First-principles data

At the r2SCAN+rVV10 level, Y4NCl6 (space group Pbam) shows an yttrium 4d occupation number per atom of 1.7, an yttrium 4d band centre (filled states only, Fermi level at zero) of -3.61 eV, a nitrogen 2p occupation number per atom of 4.1, a nitrogen 2p band centre (filled states only, Fermi level at zero) of -4.15 eV, a chlorine 3p occupation number per atom of 5.4 and a chlorine 3p band centre (filled states only, Fermi level at zero) of -5.79 eV. At the r2SCAN+U level, montroseite vanadium oxyhydroxide shows a net spin moment of 0.50 Bohr magnetons per atom. At the r²SCAN level, an Y_{In} center in glassy In₂O₃ (arithmetic mean over sites) (remark: the same calculation in HSE06 failed its lab check; a learned potential made the glass) shows a transition level ε(+/0) measured from the VBM of 0.07 eV. According to HSE, In₅AlSb₆ (indium aluminum antimonide) (space group R3, rhombohedral) has a computed lowest direct band-gap energy E_dir of 0.573 eV. According to r²SCAN, In₃GaN₄ (indium gallium nitride) (space group Pmn2₁, orthorhombic) has a high-frequency dielectric constant ε_∞ (r2SCAN) of 7.88. At the r2SCAN+D3(BJ) level, a Cu_{Sc}× center (12-fold site) in Sc₂Cu₂Si₃ (scandium copper silicide) (space group P2₁/m, monoclinic) (28 atoms per supercell) shows a DOS near E_F (about ±0.4 eV) of 0.234 states/eV per atom. At the r2SCAN+rVV10 with HSE06 band edges level, a Ti₃Se₄(101̄0) [P6₃/m]/GaF₃(101̄4) [R3̄c] Schottky contact (remark: this method failed a lab check: a barrier's change between two metals on one substrate) shows an n-type barrier height of 0.22 eV and a p-type barrier height of 7.54 eV. At the AFQMC on cohesion (with the RPA's size correction) level, tetragonal cesium azide (space group I4/mcm, tetragonal) shows an E_coh (AFQMC) of 3.933 eV atom⁻¹ and a fraction of the cohesive energy due to electron correlation of 62 %. At the GGA-PBEsol level, SbInO₃ (space group Pna2₁, orthorhombic) shows a frequency of the lowest Γ-point optical mode (negative values denote imaginary frequencies) of 69.02 cm-1, an average high-frequency dielectric constant of 5.936 and a direction-averaged n(0) of 2.436. At the r²SCAN level, CaSc2TeO7 (space group Cmcm) shows a computed bandgap energy of 2.85 eV. At the r²SCAN level, Ca₂Pt₃Zn₄In intermetallic (space group P4̄m2, tetragonal) shows a N(E_F) including spin-orbit coupling of 0.33 per eV per atom. At the r²SCAN level, LiLa₂AgO₂S₂ (space group P4̄m2, tetragonal) shows an E_above_hull of 1 meV atom⁻¹, an energy of cohesion of 5.46 eV atom⁻¹ and a density ρ of 5.55 g cm⁻³. At the r2SCAN+rVV10 with HSE06 band edges level, CaHI(001) [P4/nmm] deposited on ZnCl₂(010) [Pna2₁] shows a VBO (film − the substrate) of 2.40 eV and a CBO (film − the substrate) of 0.750 eV. At the r2SCAN shifted to the HSE06 gap level, Na₃VOS₃ (space group Pnma, orthorhombic) shows a threshold energy for direct absorption of 1 per micrometer of 2.96 eV, a computed absorption threshold measured from the band-gap energy of 0.11 eV, a threshold energy for direct absorption of 10 per micrometer of 3.05 eV, a 589 nm absorption coefficient due to k-conserving transitions of 0.00 per μm and an ideal solar conversion efficiency of a 0.5 micron thick PV cell without phonon-assisted absorption of 4.8 %. At the HSE level, lead metaniobate (PbNb₂O₆) (space group C2/m, monoclinic) shows a CBM effective mass of 0.97 m_e. According to r²SCAN, Sc₂Pt₅Zn intermetallic (space group Pbam, orthorhombic) has an unscreened intraband plasma energy of 2.20 eV, a minimum unscreened plasma energy over polarizations of 2.04 eV, a lowest-energy plasmon of 11.84 eV, a solar absorptance of an opaque sample of 41 %, a light transmittance τ_v of a 10 nm layer of 9 % and an energy width ΔE of the hyperbolic window of 0.00 eV. According to HSE, Ti₂SiC (space group P4/mmm, tetragonal) has a volume per atom of 13.1 Å^3/atom. According to r²SCAN, VCoAl2 (space group P4/mmm) has a ρλ along the worst axis of 18.2 ×10⁻¹⁶ Ω m². According to r²SCAN, WCo2Zn (space group P4/mmm) (-1.6% biaxial strain in the (001) plane) has a strain along the (001) plane normal of 2.106 %. At the LDA level, Y₄InGaN₂ (yttrium indium gallium nitride) (space group P6̄m2, hexagonal) shows a formation energy per atom of -1.27 eV atom⁻¹. According to HSE, a S_{Ga} center in Y₃GaS₆ (yttrium gallium sulfide) (space group Cmc2₁, orthorhombic) (remark: further charges may be stable) has a transition level ε(3+/2+) measured from the VBM of 0.13 eV, a transition level ε(3+/2+) measured down from the CBM of 2.97 eV, a transition level ε(2+/+) measured from the VBM of 0.18 eV, a transition level ε(2+/+) measured down from the CBM of 2.92 eV, a transition level ε(+/-) measured from the VBM of 0.96 eV and a transition level ε(+/-) measured down from the CBM of 2.14 eV. At the r²SCAN level, Pt₆Ga₈Ge (platinum gallium germanide) (space group R3̄, rhombohedral) shows a formation energy per atom of -0.58 eV atom⁻¹. At the r²SCAN level, B3GaP4 (space group P3m1) shows a volume per atom of 13.6 Å^3/atom. According to r2SCAN+rVV10, Sr2Ca3LaTe6 (space group C2/m) has a 46 component of the elastic stiffness tensor in Voigt notation of -6.3 GPa.